Computed values

According to r2SCAN with HSE06 band edges, a vacant germanium site in tetragonal Ga2ZnGeN4 (I-42m) (μ_i fixed by the host's decomposition phases) (remark: further charges may be stable) has a defect formation energy at the valence band maximum (q = +4) of 3.74 eV, a defect formation energy at the valence band maximum (q = +3) of 4.19 eV, a defect formation energy at the valence band maximum (q = +2) of 4.81 eV, a defect formation energy at the valence band maximum (q = +1) of 5.93 eV, a defect formation energy at the valence band maximum (q = 0) of 7.62 eV and a defect formation energy at the valence band maximum (q = -1) of 9.65 eV.
At the GGA-PBEsol level, tetragonal FeSi2 (P42/mnm) (lattice parameters set to FeGe2 values) (remark: without LO-TO splitting) shows a highest Γ-point phonon frequency of 428 cm^-1.
According to r²SCAN, hexagonal CrAs (P63/mmc) has an elastic tensor component C11 of 183 GPa, an elastic tensor component C12 of 69.6 GPa, an elastic tensor component C13 of 69.8 GPa, an elastic tensor component C33 of 148 GPa and an elastic tensor component C44 of 98.8 GPa.
According to r²SCAN, monoclinic Rh2YSb (P21/m) has an average Bader charge of Y of 1.70 e, an average Bader charge of Rh of -0.84 e and an average Bader charge of Sb of -0.02 e.
At the r2SCAN shifted to the HSE06 gap level, Ca2AlGeP (P21/m) shows a calculated blueshift of the absorption onset from the bandgap of 0.80 eV, a photon energy hν at the 10 per micron onset of direct absorption of 1.86 eV, an α_direct at λ = 589 nm of 22 per μm and an ideal solar cell efficiency η (thickness L = 0.5 μm, direct absorption) of 7.9 %.
At the r²SCAN level, tetragonal CoZr4Ge (P4/mcc) shows an electronic DOS at the Fermi energy of 0.92 per eV per atom.
At the HSE06 + SOC level, hole transport in hexagonal CuLa3SiSe7 (P63) shows a Seebeck coefficient at 300 K and a carrier concentration of 1e+18 cm⁻³ of 499 μV K⁻¹, a Seebeck coefficient at 300 K and a carrier concentration of 1e+19 cm⁻³ of 306 μV K⁻¹, a Seebeck coefficient at 300 K and a carrier concentration of 1e+20 cm⁻³ of 149 μV K⁻¹ and a Seebeck coefficient at 300 K and a carrier concentration of 1e+21 cm⁻³ of 36 μV K⁻¹.
At the r²SCAN level, NbNi6Ga (P-6m2) shows an average Bader charge of Nb of 1.23 e, an average Bader charge of Ni of -0.29 e and an average Bader charge of Ga of 0.51 e.
At the r²SCAN level, rhombohedral Nd(HCO2)3 (R3m) (remark: signs depend on the cell's orientation) shows a second-order non-linear optical coefficient d22 of 2.41 pm/V, a second-order non-linear optical coefficient d33 of -0.64 pm/V and a second-order non-linear optical coefficient d31 of -0.01 pm/V.
According to r²SCAN, monoclinic Zn2Au2Pd5 (C2/m) has an electronic DOS at the Fermi energy of 0.35 per eV per atom.
At the r2SCAN+rVV10 level, Cu(001) on SrO-ended SrTiO3(001) (cubic perovskite structure) (remark: this method failed a lab check: a work of adhesion's change between two substrates) shows a W_sep of 0.97 J m-2, an interfacial work of adhesion (bounded above by 2γ of the metal) of 0.97 J m-2 and a Young contact angle θ_Y of 121 deg.
At the r²SCAN level, rhombohedral AgLiF6 (R-3) shows an E_hull of 0.0 meV/atom, an atomisation energy per atom of 2.66 eV atom⁻¹ and a mass density of 3.99 g/cm3.
At the r2SCAN+rVV10 with HSE06 band edges level, the CaCO3(10-11) (R-3c)/SnWO4(100) (Pnna) heterojunction shows a valence band offset of CaCO3 with respect to SnWO4 of -1.30 eV and a conduction band offset of CaCO3 with respect to SnWO4 of 4.05 eV.
According to SCAN, C40 NbSi2 (P6222) has a total magnetic moment per atom of 0.00 μB per atom.
According to r²SCAN, rhombohedral AuRh2CoLa6 (R3) has a compression modulus of 32 GPa.
According to HSE06 + SOC, holes in defect chalcopyrite CdGa2S4 (I-4) has a Seebeck coefficient at 300 K and a carrier concentration of 1e+18 cm⁻³ of 652 μV K⁻¹, a Seebeck coefficient at 300 K and a carrier concentration of 1e+19 cm⁻³ of 454 μV K⁻¹, a Seebeck coefficient at 300 K and a carrier concentration of 1e+20 cm⁻³ of 263 μV K⁻¹ and a Seebeck coefficient at 300 K and a carrier concentration of 1e+21 cm⁻³ of 106 μV K⁻¹.